{"compound": "FrBa2Zn2F9", "space_group": "R3m", "method": "r²SCAN shifted to the HSE06 gap with spin–orbit coupling", "zero-frequency electronic refractive index": 1.58, "ion-clamped dielectric constant": 2.50, "refractive index at 589 nm": 1.59, "Δn(λ → ∞)": 0.001, "birefringence Δn at 589 nm": 0.001, "Abbe value": 84}
{"compound": "maricite NaFePO4", "method": "r²SCAN+U shifted to the HSE06 gap", "zero-frequency electronic refractive index": 1.68, "ion-clamped dielectric constant": 2.81, "refractive index at 589 nm": 1.69, "Δn(λ → ∞)": 0.000, "birefringence Δn at 589 nm": 0.002, "Abbe value": 52, "measured": "refractive index 1.695 (maricite, at 589 nm)"}
{"compound": "CaYCr2O8", "space_group": "F222", "method": "r²SCAN+U shifted to the HSE06 gap", "zero-frequency electronic refractive index": 2.23, "ion-clamped dielectric constant": 4.98, "Δn(λ → ∞)": 0.052, "birefringence Δn at 589 nm": 0.771, "lowest photon energy with direct absorption coefficient α_dir ≥ 1 μm⁻¹ [eV]": 1.83}
{"compound": "NaCu(SO4)2", "space_group": "C2/m", "method": "r²SCAN shifted to the HSE06 gap", "zero-frequency electronic refractive index": 2.14, "ion-clamped dielectric constant": 4.60, "refractive index at 589 nm": 3.21, "Δn(λ → ∞)": 0.272, "birefringence Δn at 589 nm": 0.857, "lowest photon energy with direct absorption coefficient α_dir ≥ 1 μm⁻¹ [eV]": 1.85}
{"compound": "CsSc3F10", "space_group": "Pmma", "method": "r²SCAN shifted to the HSE06 gap", "zero-frequency electronic refractive index": 1.51, "ion-clamped dielectric constant": 2.27, "refractive index at 589 nm": 1.52, "Δn(λ → ∞)": 0.023, "birefringence Δn at 589 nm": 0.024, "Abbe value": 81}
{"compound": "LiEuSiO4", "space_group": "P21/c", "method": "r²SCAN shifted to the HSE06 gap", "zero-frequency electronic refractive index": 1.72, "ion-clamped dielectric constant": 2.96, "refractive index at 589 nm": 1.75, "Δn(λ → ∞)": 0.055, "birefringence Δn at 589 nm": 0.066, "Abbe value": 28}
{"compound": "SrGdCuTe2Se", "space_group": "Cmcm", "method": "r²SCAN+rVV10 shifted to the HSE06 gap", "zero-frequency electronic refractive index": 2.85, "ion-clamped dielectric constant": 8.11, "refractive index at 589 nm": 3.22, "Δn(λ → ∞)": 0.058, "birefringence Δn at 589 nm": 0.215, "lowest photon energy with direct absorption coefficient α_dir ≥ 1 μm⁻¹ [eV]": 1.70}
{"compound": "BaSn2Cl6", "space_group": "C2/m", "method": "r²SCAN+rVV10 shifted to the HSE06 gap", "zero-frequency electronic refractive index": 1.99, "ion-clamped dielectric constant": 3.98, "refractive index at 589 nm": 2.07, "Δn(λ → ∞)": 0.158, "birefringence Δn at 589 nm": 0.204, "Abbe value": 17}
{"compound": "La2Se3", "space_group": "P2_1/m", "method": "r²SCAN+rVV10 shifted to the HSE06 gap", "zero-frequency electronic refractive index": 2.65, "ion-clamped dielectric constant": 7.04, "refractive index at 589 nm": 2.95, "Δn(λ → ∞)": 0.060, "birefringence Δn at 589 nm": 0.049, "lowest photon energy with direct absorption coefficient α_dir ≥ 1 μm⁻¹ [eV]": 1.97}
{"compound": "MgNb2Ir3Sb3", "space_group": "Cc", "method": "r²SCAN shifted to the HSE06 gap", "zero-frequency electronic refractive index": 3.92, "ion-clamped dielectric constant": 15.4, "refractive index at 589 nm": 5.02, "Δn(λ → ∞)": 0.024, "birefringence Δn at 589 nm": 0.275, "lowest photon energy with direct absorption coefficient α_dir ≥ 1 μm⁻¹ [eV]": 1.76}
{"compound": "Zn3SnF8", "space_group": "Cm", "method": "r²SCAN shifted to the HSE06 gap", "zero-frequency electronic refractive index": 1.55, "ion-clamped dielectric constant": 2.39, "refractive index at 589 nm": 1.57, "Δn(λ → ∞)": 0.037, "birefringence Δn at 589 nm": 0.043, "Abbe value": 36}
{"compound": "AuCl", "space_group": "P4_2/ncm", "method": "r²SCAN+rVV10 shifted to the HSE06 gap", "zero-frequency electronic refractive index": 2.30, "ion-clamped dielectric constant": 5.27, "refractive index at 589 nm": 2.41, "Δn(λ → ∞)": 0.162, "birefringence Δn at 589 nm": 0.225, "Abbe value": 14}